Calculated properties

O4 Ti1 W1 (space group P2/m, no. 10) / hybrid DFT (HSE06) / largest absolute integrated magnetization in any W atomic sphere: 0.75 μB
Cs2Pa(BO3)2 (space group R-3m) / hybrid DFT (HSE06) / largest absolute integrated magnetization in any Pa atomic sphere: 0.80 μB
Ni1 Se1 (space group R3m, no. 160) / hybrid DFT (HSE06) / largest absolute integrated magnetization in any Ni atomic sphere: 1.07 μB
Mn1 O3 Pb1 (space group C2/c, no. 15) / hybrid DFT (HSE06) / largest absolute integrated magnetization in any Mn atomic sphere: 2.60 μB
Cl6 Cu1 In1 Rb1 (space group C2, no. 5) / hybrid DFT (HSE06) / largest absolute integrated magnetization in any Cu atomic sphere: 0.68 μB
Cl5 Mn1 Rb3 (space group I4/mcm, no. 140) / hybrid DFT (HSE06) / largest absolute integrated magnetization in any Mn atomic sphere: 4.31 μB
Ba1 Fe1 O4 (space group Pnma, no. 62) / hybrid DFT (HSE06) / largest absolute integrated magnetization in any Fe atomic sphere: 1.46 μB
Ag3 F8 Pd1 (space group C222, no. 21) / hybrid DFT (HSE06) / largest absolute integrated magnetization in any Ag atomic sphere: 0.53 μB / largest absolute integrated magnetization in any F atomic sphere: 0.14 μB
Cu2 O3 Sr1 (space group Cmmm, no. 65) / hybrid DFT (HSE06) / largest absolute integrated magnetization in any Cu atomic sphere: 0.67 μB
Co2 La1 O5 Ra1 (space group C2/m, no. 12) / hybrid DFT (HSE06) / largest absolute integrated magnetization in any Co atomic sphere: 2.87 μB / largest absolute integrated magnetization in any O atomic sphere: 0.19 μB
Na3Cd2PdO6 (space group C2/m) / hybrid DFT (HSE06) / largest absolute integrated magnetization in any O atomic sphere: 0.33 μB
Mg2In3TiS8 (space group R-3m) / hybrid DFT (HSE06) / largest absolute integrated magnetization in any Ti atomic sphere: 0.82 μB
Ge1 Ni6 Te2 (space group I4mm, no. 107) / hybrid DFT (HSE06) / largest absolute integrated magnetization in any Ni atomic sphere: 0.88 μB
CsCuNiCl6 (space group C2) / hybrid DFT (HSE06) / largest absolute integrated magnetization in any Ni atomic sphere: 1.67 μB / largest absolute integrated magnetization in any Cu atomic sphere: 0.13 μB
brownmillerite Ca₂Cr₂O₅ / hybrid DFT (HSE06) / largest absolute integrated magnetization in any Cr atomic sphere: 2.38 μB
ZnMn3O10 (space group P-1) / hybrid DFT (HSE06) / largest absolute integrated magnetization in any Mn atomic sphere: 2.65 μB / largest absolute integrated magnetization in any O atomic sphere: 0.56 μB
Cs1 F6 K2 U1 (space group R3, no. 146) / hybrid DFT (HSE06) / largest absolute integrated magnetization in any U atomic sphere: 2.45 μB
O8 Tl1 V4 (space group Cm, no. 8) / hybrid DFT (HSE06) / largest absolute integrated magnetization in any V atomic sphere: 1.47 μB
Ba3 Li2 O6 U1 (space group C2/m, no. 12) / hybrid DFT (HSE06) / largest absolute integrated magnetization in any U atomic sphere: 0.88 μB
F9 O3 V4 (space group P1, no. 1) / hybrid DFT (HSE06) / largest absolute integrated magnetization in any V atomic sphere: 1.44 μB / largest absolute integrated magnetization in any O atomic sphere: 0.17 μB
Ir1 Li8 O6 (space group R3̄, no. 148) / hybrid DFT (HSE06) / largest absolute integrated magnetization in any Ir atomic sphere: 0.55 μB
Ga1 Rh5 S8 (space group F4̄3m, no. 216) / hybrid DFT (HSE06) / largest absolute integrated magnetization in any Rh atomic sphere: 1.04 μB
Mg2 Mn1 O8 P2 (space group P2₁/c, no. 14) / hybrid DFT (HSE06) / largest absolute integrated magnetization in any Mn atomic sphere: 4.27 μB
Fe3 O12 Sr4 Zn1 (space group Im3̄m, no. 229) / hybrid DFT (HSE06) / largest absolute integrated magnetization in any Fe atomic sphere: 3.09 μB